Q: What does DFT-r2SCAN give for PrRhS3 (R-3)?
A: The volume of the conventional unit cell (hexagonal axes, Z = 6) is 661.2 Å³.

Q: What does SevenNet-0+D3(BJ) (machine-learned potential) give for ilmenite magnesium metastannate?
A: The volume of the conventional unit cell (hexagonal axes, 30 atoms) is 344.1 Å³.

Q: What does r²SCAN+U give for HfV₂O₆ (C2/m)?
A: The volume of the conventional unit cell (18 atoms) is 245.0 Å³.

Task: estimate the r²SCAN+rVV10 result for PuS₂I₂ (C2/m).
Answer: volume of the conventional unit cell 685.6 Å³, number of atoms in the cell 20 and volume per atom 34.28 Å³

Task: estimate the r²SCAN+rVV10 result for CsRuSe2 (C2/c).
Answer: volume of the conventional unit cell (Z = 4) 496.0 Å³ and volume per atom 31.00 Å³

Q: What does EAM (force field) give for Ti2MoCu (P4/mmm) (remark: doubtful: it relaxed to a cell whose proportions differ from the given one's by over 8%)?
A: The volume of the conventional unit cell (Z = 1) is 63.05 Å³.

Task: estimate the HSE06+D3(BJ) result for C₅H₅BO₄ (P2₁/c).
Answer: volume of the conventional unit cell 592.7 Å³ and number of formula units Z 4

Task: estimate the PET-OMat-S (machine-learned potential) result for Zn5SSe4 (R3m).
Answer: volume of the conventional unit cell (hexagonal axes) 687.6 Å³ and number of formula units Z 3

Q: What does MACE-MPA-0 (machine-learned potential) give for PbGeCSi (P3m1)?
A: The volume of the conventional unit cell is 79.88 Å³ and the number of atoms in the cell is 4.

Task: estimate the rev-vdW-DF2 result for VPtS₂Se₂ (Pm).
Answer: volume of the conventional unit cell 116.3 Å³ and number of atoms in the cell 6

Q: What does DFT (LDA) give for Hf₂Au₃Zn (P4mm)?
A: The volume of the conventional unit cell is 102.3 Å³ and the number of formula units Z is 1.

Task: estimate the r²SCAN+U+rVV10 result for CuMnBr₄ (P-1).
Answer: volume of the conventional unit cell (Z = 3) 441.7 Å³

Q: What does r²SCAN+rVV10 give for Bi2B2O3Te3 (P321)?
A: The volume of the conventional unit cell is 239.8 Å³, the number of formula units Z is 1 and the volume per atom is 23.98 Å³.

Task: estimate the r²SCAN+rVV10 result for TlCuS (P213).
Answer: volume of the conventional unit cell (Z = 4) 250.1 Å³

Task: estimate the DFT-r2SCAN result for CeRu3B2 (P6/mmm).
Answer: volume of the conventional unit cell (6 atoms) 78.84 Å³

Task: estimate the DFT-r2SCAN result for Ac₂MgHfO₆ (P2₁/c).
Answer: volume of the conventional unit cell 272.4 Å³ and number of formula units Z 2

Task: estimate the r²SCAN+rVV10+SOC result for PtRhIn₂ (P4/mmm).
Answer: volume of the conventional unit cell 67.19 Å³, number of atoms in the cell 4 and volume per atom 16.80 Å³

Task: estimate the DFT-PBEsol result for L21 MnFe₂Al (remark: not the ground state).
Answer: volume of the conventional unit cell 177.6 Å³ and number of formula units Z 4

Q: What does DFT-r2SCAN give for NiPt₂Zn (P4/mmm)?
A: The volume of the conventional unit cell is 54.52 Å³, the number of formula units Z is 1 and the volume per atom is 13.63 Å³.

Task: estimate the DFT-PBEsol result for RuTaO₄ (Cmmm).
Answer: volume of the conventional unit cell 133.1 Å³ and number of formula units Z 2

Q: What does DFT-r2SCAN give for PbZrP₂O₈ (P-3m1)?
A: The volume of the conventional unit cell (Z = 1) is 171.1 Å³.

Q: What does PET-OMAD-S (machine-learned potential) give for W₆Nb₃Mo₃Pt₄ (Fmm2)?
A: The volume of the conventional unit cell (Z = 4) is 1005 Å³ and the volume per atom is 15.70 Å³.

Q: What does MS-B86bl give for RuCuIr2 (Fm-3m)?
A: The volume of the conventional unit cell is 219.2 Å³ and the number of atoms in the cell is 16.

Task: estimate the r²SCAN+D3 result for LuPtI (R-3m).
Answer: volume of the conventional unit cell (hexagonal axes) 501.8 Å³, number of formula units Z 6 and volume per atom 27.88 Å³